DFT results

r2SCAN predicts that BaSrW2O8 (space group I-4) has a unit cell volume (24 atoms) of 378.2 Å³.
HSE12 gives Ga1 Y1 Zn1 (space group P6$_3$mc) a volume of the unit cell of 121.2 Å³ and a number of atoms in the cell of 6.
r2SCAN gives InCl (space group Cmcm) a volume of the conventional unit cell (Z = 4) of 235.3 Å³ and a volume per atom of 29.41 Å³.
PET-MAD-S 1.6 (machine-learned potential) gives InMoIr2 (space group P4/mmm) a unit cell volume (4 atoms) of 63.40 Å³.